Within r2SCAN, Cu_Au in SrAu3Ag2 (P6/mmm) (1 of 18 replaced) is found to have a ΔE_sub of 0.4 eV. VCo (Pm-3m) was studied in r2SCAN, where its bulk modulus equals 210 GPa. Within r2SCAN with spin–orbit coupling, CaBiCuS3 (P21/m) (remark: The undoped crystal's own electrons and holes change the coefficient by 10 μV/K or more up to 10¹⁹ per cm³ at 600 K and up to 10²⁰ at 900 K, and the second set's often at heavier doping and lower temperature too. Those values, of which some even have their sign reversed, hang on the gap, and on giving electrons and holes the same relaxation time. r2SCAN usually makes a gap too narrow. HSE06 gives these bands a gap of 1.22 eV) is found to have an intrinsic Seebeck coefficient along the least conductive principal axis at 300 K of -845 μV K⁻¹, an intrinsic Seebeck coefficient along the least conductive principal axis at 600 K of -534 μV K⁻¹ and an intrinsic Seebeck coefficient along the least conductive principal axis at 900 K of -366 μV K⁻¹. Within r2SCAN+rVV10, IrAsS4 (C2/m) (remark: without LO-TO splitting) is found to have a top zone-centre optical mode of 385 cm⁻¹. Within TASK, K2PdSe2 (Immm) is found to have a calculated band gap E_g of 1.4 eV. Within r2SCAN, La4RuPd3 (Pmm2) is found to have an electronic density of states at the Fermi level N(E_F) of 0.63 per eV per atom. Within r2SCAN, Ca3Pt7Al2 (R-3m) is found to have a plasma frequency of 2.98 eV, an rms band velocity at the Fermi level of 4.07 ×10⁵ m/s, a ρ_0 × λ of 24.5 ×10⁻¹⁶ Ω m², a ħω_p,min of 2.80 eV, a maximum plasma frequency of 3.30 eV and a best-axis ρλ of 20.1 ×10⁻¹⁶ Ω m². When CaAl4O7 (C2/c) is measured, the formation enthalpy is -4025.8 kJ/mol (298 K). grossite CaAl4O7 was studied in r2SCAN, where its heat of formation equals -3.3 eV/atom.